| Crystal | Theory | Electron barrier [eV] |
|---|---|---|
| Rh(111)/Hf-terminated SrHfO3(101) (orthorhombic perovskite type) | r²SCAN+rVV10 with HSE06 band edges | 3.03 |